Formula & Space group & Theory & Remark & Result \\
\hline
TlAlF4 & P4/mmm & DFT-LDA & - & cell volume V (6 atoms) 79.91 Å³ \\
rutile VO2 & P42/mnm & DFT-LDA & doubtful & cell volume V (6 atoms) 56.28 Å³ \\
Sn2SiO2 & I-4m2 & PBE+D3(BJ) & - & cell volume V (Z = 2) 187.3 Å³ \\
C16 Al2Cu & - & DFT-LDA & - & cell volume V 167.8 Å³; number of atoms in the cell 12 \\
Y2Zn2Pb & P4/mbm & GGA-PBEsol & - & cell volume V 224.9 Å³; number of formula units Z 2 \\
tetragonal CdSnBi2 & #122 & PET-OMAD-S (machine-learned potential) & - & cell volume V (16 atoms) 598.4 Å³; volume per atom 37.40 Å³ \\
scheelite-type calcium molybdenum oxide & - & HSE06 hybrid DFT & - & cell volume V (Z = 4) 314.7 Å³ \\
Co2WSi6 & C222 & GGA-PBEsol & - & cell volume V 222.6 Å³; number of formula units Z 2 \\
orthorhombic TaW & #65 & PW91 & - & cell volume V 68.13 Å³; number of formula units Z 2; volume per atom 17.03 Å³ \\
tetragonal Sc4Zr2Cr2ON & #139 & GGA-PBEsol & - & cell volume V 332.3 Å³; number of atoms in the cell 20 \\
rhombohedral Y2ThIr9 & #166 & r2SCAN meta-GGA & - & cell volume V (hexagonal axes) 639.4 Å³; number of formula units Z 3 \\
tetragonal Li2GaAlO4 & #82 & DFT-LDA & - & cell volume V 161.5 Å³; number of formula units Z 2 \\